Compound	Symmetry	Case	experiment	Method	Remark	Result
Sn2P2S6	R-3	-	Sn2P2S6 (Pc): density = 3.54 g/cm³ (298 K)	rev-vdW-DF2	-	theoretical density 3.29 g/cm^3
monoclinic Cs$_{3}$BAs$_{2}$	C2/c	-	-	r2SCAN+rVV10	-	average volume per atom 38.3 Å³ per atom
monoclinic TaAgTl$_{2}$S$_{4}$	C2/c	-	-	r2SCAN+rVV10	-	theoretical density 6.41 g/cm^3; decomposition energy (negative if stable) 5 meV/atom; energy of cohesion 4.28 eV per atom
orthorhombic VNbN$_{2}$	Pmm2	antimony replacing niobium, Sb doping level: 12.5%	-	r2SCAN	doubtful: the average over energy may be far from the value at the Fermi level itself, and can even change the other way	mean density of states in a window of roughly ±0.4 eV centred on E$_{F}$ 0.140 states/eV per atom
rhombohedral Hf$_{3}$La$_{4}$O$_{12}$	R$\bar{3}$	-	-	HSE06	-	calculated smallest direct band-gap energy E$_{g}$,dir 5.92 eV; calculated band gap in the presence of spin-orbit coupling 5.85 eV
orthorhombic Ag$_{2}$TeSe	P2$_{1}$2$_{1}$2$_{1}$	-	-	PBE	-	magnetic moment 0.00 μB/atom
rhombohedral CdOHBr	R3m	-	-	r2SCAN+rVV10	-	magnetic moment 0.00 μB/atom
wurtzite BP	-	-	-	LDA	-	lowest optical-branch frequency at the BZ center (negative for an imaginary mode) 213.4 1/cm
hexagonal HfN	P6$_{3}$/mmc	-	HfN (cubic, Fm-3m): density = 13.84 g/cm³ (theoretical)	r2SCAN	-	theoretical density 13.83 g/cm^3; decomposition energy (negative if stable) 53 meV/atom; DOS at E$_{F}$ 0.21 per eV per atom
orthorhombic TiMgLi$_{2}$O$_{4}$	Pmn2$_{1}$	-	-	r2SCAN	-	theoretical density 2.82 g/cm^3; decomposition energy (negative if stable) 49 meV/atom; energy of cohesion 5.46 eV per atom
cubic PbKCs$_{2}$F$_{6}$	Fm$\bar{3}$m	-	-	r2SCAN	-	B$_{0}$ 33 GPa
trigonal PaLa$_{2}$NaO$_{6}$	P$\bar{3}$m1	temperature: 300	-	Boltzmann equation in PET-MAD, on a structure that the potential relaxed and DFT didn't	-	average lattice thermal conductivity at 300 K from the Boltzmann transport equation with a machine-learned potential 2.65 W m⁻¹ K⁻¹; highest principal lattice thermal conductivity at 300 K from the Peierls–Boltzmann equation with a machine-learned force field 3.13 W m⁻¹ K⁻¹; Boltzmann-transport lattice thermal conductivity κ$_{l}$ along the poorest-conducting direction at 300 K from a machine-learned force field 1.69 W m⁻¹ K⁻¹; max-to-min anisotropy ratio of the phonon thermal conductivity at 300 K from BTE calculations with a machine-learned force field 1.85; orientation-averaged phonon thermal conductivity at 300 K excluding phonon-isotope scattering (BTE with MLIP force constants) 2.66 W m⁻¹ K⁻¹; phonon ⟨Γ/ω⟩ at 300 K (MLIP, BTE) 5.1 %